Calculated properties

At the a thermal average over PBEsol's bands (fitted to HSE06's, with spin-orbit coupling) level, tetragonal BaO2 (carriers: holes) shows a hole transport effective mass m*_σ from HSE06 bands of 2.958 mₑ.
According to a thermal average over PBEsol's bands (fitted to HSE06's, with spin-orbit coupling), SnGa2MgN4 (space group I-42m) has a hole transport effective mass m*_σ from HSE06 bands of 1.257 mₑ.